Crystal & Symmetry & Method & Remark & Result \\
\hline
ordered Cs$_{2.5}$Li$_{0.5}$As & P6$_{3}$/mmc, no. 194 & r²SCAN+rVV10 & - & magnitude of the As quadrupole coupling constant 5.88 MHz; frequency of the uppermost As NQR line 2.94 MHz \\
a-Hf$_{34.2}$Al$_{4.2}$O$_{35.1}$N$_{26.5}$ & - & r²SCAN+rVV10 & a learned potential made the glass & phonon heat capacity C$_{v}$(100 K) in the harmonic approximation 0.112 kJ/(kg K); phonon heat capacity C$_{v}$(150 K) in the harmonic approximation 0.162 kJ/(kg K); phonon heat capacity C$_{v}$(200 K) in the harmonic approximation 0.204 kJ/(kg K); phonon heat capacity C$_{v}$(250 K) in the harmonic approximation 0.236 kJ/(kg K); phonon heat capacity C$_{v}$(300 K) in the harmonic approximation 0.259 kJ/(kg K); phonon heat capacity C$_{v}$(400 K) in the harmonic approximation 0.291 kJ/(kg K) \\
PuLiCsCl$_{6}$ & P-31c, no. 163 & r²SCAN+rVV10 & - & electron effective mass m* 47.00 mₑ \\
Zn$_{2}$Pd$_{2}$Ba & Fddd, no. 70 & r2SCAN meta-GGA & - & reflectance at a wavelength of 450 nm 44 %; reflectance at a wavelength of 550 nm 53 %; reflectance at a wavelength of 633 nm 58 %; reflectance at a wavelength of 650 nm 59 % \\
Ni$_{3}$MgP$_{2}$ & C2/m, no. 12 & r2SCAN meta-GGA & - & stiffness matrix element C$_{46}$ 2.5 GPa \\
BaSrSi & P4$_{2}$/mmc, no. 131 & SevenNet-0 (machine-learned potential) & - & C44 2.62 GPa; Hill-averaged Poisson ratio 0.379; longitudinal acoustic velocity (polycrystalline average) 3.058 km s⁻¹; v$_{t}$ (polycrystal) 1.348 km s⁻¹; Debye temperature from elastic constants 132.5 K \\
Sr$_{6}$AuC$_{2}$N$_{7}$ & P2$_{1}$2$_{1}$2, no. 18 & r2SCAN meta-GGA & - & band gap pressure coefficient -13.9 meV/GPa; theoretical band-gap deformation potential dE_g/d ln V 0.86 eV; theoretical rate of change of the minimum vertical gap with the natural logarithm of volume 0.68 eV; bulk modulus under hydrostatic loading 61.9 GPa \\
SnGaNaO$_{4}$ & I-4, no. 82 & HSE06+BSE & - & binding energy of the first direct exciton 0.727 eV; optical gap (lowest bright exciton) 3.325 eV; index of refraction n at a wavelength of 589 nm accounting for electron-hole attraction 1.899 \\
ordered Sr$_{0.8}$Ca$_{0.2}$O & I4/m, no. 87 & AFQMC on cohesion (with the RPA's size correction) & - & auxiliary-field QMC cohesive energy E$_{coh}$ 5.26 eV atom⁻¹; correlation fraction of the cohesive energy (E$_{coh}$^corr/E$_{coh}$) 36 % \\
PaGaHgBr$_{6}$ & P-31c, no. 163 & r²SCAN+rVV10 & - & distance to the convex hull 114 meV/atom; cohesive energy 3.27 eV atom⁻¹; calculated density 4.78 g/cm³; SOC-corrected formation energy -1.102 eV atom⁻¹ \\
ScAlN$_{2}$(100) [Pmc2$_{1}$] [wurtzite (11-20)]/Mg$_{2}$GeO$_{4}$(111) [Fd-3m] & - & r²SCAN+rVV10 with HSE06 band edges & - & valence band discontinuity ΔE$_{v}$ (positive if higher in ScAlN$_{2}$) 1.70 eV; conduction band discontinuity ΔE$_{c}$ (positive if higher in ScAlN$_{2}$) 0.664 eV \\
KCuAlF6 & Pnma & r2SCAN meta-GGA & - & energy separation to the next valence band of the same spin 0.00 eV \\